Simulation summary

Formula; Symmetry; Functional; L*; a*; b* value; C* (CIELAB color)
Ta5Ni4P4; No. 87; r²SCAN; 76; 0.00; 1; 1
ZrMnAs2; No. 129; r²SCAN; 77; 4; 3; 5
CaZr2H7; No. 107; r²SCAN; 67; 1; 0.00; 1
Ta3Si; I-4; r²SCAN; 78; 1; 2; 2
Ca2Zn3; Cmcm; r²SCAN; 88; 1; 4; 4
Pd3AuSn; C2/c; r²SCAN; 79; 0.00; 8; 8
ordered Ta0.875Nb0.125; No. 139; r²SCAN; 69; 11; -4; 12
Y2AuZn16; No. 160; r²SCAN; 80; 0.00; -5; 5
Y8BTe3Se3; No. 166; r²SCAN+rVV10; 62; 4; 7; 8
Ag3Ga3Sn; P63/mmc; r²SCAN; 90; 3; 0.00; 3
Hf2AgIn3; No. 123; r²SCAN; 78; 2; 0.00; 2
Ti4AsN2; No. 63; r²SCAN; 80; -1; 6; 6
Mg5Ag3In; No. 193; r²SCAN; 93; 1; 1; 1
Zr4AuGeC2; No. 187; r²SCAN; 75; -6; 2; 6
Ca2Pd4Sn3; Cmce; r²SCAN; 80; 2; 14; 14
ScTiMo2C3; No. 8; r²SCAN; 76; -2; 4; 5
SrMg6In6; No. 71; r²SCAN; 90; 0.00; -1; 1
BaAuSb2; No. 63; r²SCAN+rVV10; 71; 1; 1; 1
Zr2NbMoC4; R3m; r²SCAN; 72; 2; 6; 6
CaCo2Ga; No. 194; r²SCAN; 74; 2; -1; 3
GdPdAl; P-62m; r²SCAN; 76; 0.00; 4; 4
MgNi4P2; No. 136; r²SCAN; 78; 0.00; 12; 12
ThGa2; I41/amd; r²SCAN; 79; -1; 2; 3